Computed values

LuGaCl6 (space group C2, No. 5), fixed InGaCl6 cell by HSE06+BSE (remark: doubtful) -> binding energy of the lowest direct exciton 1.490 eV, energy of the lowest bright exciton 3.978 eV, onset of strong absorption (10 per μm) 3.860 eV, reflectance at 589 nm 10.09 %, refractive index at 589 nm 1.931
MnAs2O7 (space group P2_1, No. 4) by r2SCAN+U -> energy above hull 15 meV/atom, density 4.00 g/cm³